DFT results

## TaCrGaC in P-3m1
r²SCAN results
principal component of the electric field gradient at the tantalum site: 6.19 ×10²¹ V/m²
electric field gradient asymmetry η at the tantalum nucleus: 0.00
magnitude of the Ta quadrupole coupling constant: 474 MHz
position of the highest-frequency peak in the tantalum NQR spectrum: 102 MHz
principal component of the electric field gradient at the chromium site: 0.95 ×10²¹ V/m²
electric field gradient asymmetry η at the chromium nucleus: 0.00

## Ba4RuIr2O10 in Cmc21
r²SCAN results
size of the spin moment per ruthenium atom with spin-orbit interaction included: 1.11 Bohr magnetons
total spin moment M_spin with spin–orbit coupling (SOC): 2.06 μB per formula unit